Computed values

Compound, Space group, Method, Mean on site force constant (Zr) [N/m], Mean on site force constant (Cr) [N/m]
ZrCr2, Cmcm, r²SCAN, 108, 119